DFT results

Task: estimate the PBEsol+DMFT result for Ta2Ni2AlIn (space group P-4m2).
Answer: max. long-lived d moment (PM state) 0.025 μ_B and max. instantaneous d moment 1.046 μ_B

Q: What does PBEsol+DMFT give for Mn2Ga2AlIn (space group Cm)?
A: The max. long-lived d moment (PM state) is 1.580 μ_B, the max. instantaneous d moment is 2.434 μ_B and the quasi-particle mass in units of the bare band mass is 3.300.

Task: estimate the PBEsol+DMFT result for Co7Al (space group Fm-3m) ((001) plane strained biaxially by +2.25%).
Answer: max. long-lived d moment (PM state) 0.660 μ_B, max. instantaneous d moment 1.621 μ_B and quasi-particle mass in units of the bare band mass 1.954

Q: What does PBEsol+DMFT give for HfFeHg4 (space group F-43m)?
A: The max. long-lived d moment (PM state) is 2.233 μ_B and the max. instantaneous d moment is 2.532 μ_B.

Q: What does PBEsol+DMFT give for Co3Si (space group Pm-3m)?
A: The max. long-lived d moment (PM state) is 0.479 μ_B and the max. instantaneous d moment is 1.496 μ_B.

Q: What does PBEsol+DMFT give for Ru (space group Fm-3m)?
A: The max. long-lived d moment (PM state) is 0.123 μ_B, the max. instantaneous d moment is 1.596 μ_B and the quasi-particle mass in units of the bare band mass is 1.221.

Task: estimate the PBEsol+DMFT result for Mg2ScCrO6 (space group C2/m).
Answer: max. long-lived d moment (PM state) 1.032 μ_B, max. instantaneous d moment 1.862 μ_B and quasi-particle mass in units of the bare band mass 2.548

Task: estimate the PBEsol+DMFT result for SrNiGe3 (space group I4mm).
Answer: max. long-lived d moment (PM state) 0.032 μ_B and max. instantaneous d moment 0.968 μ_B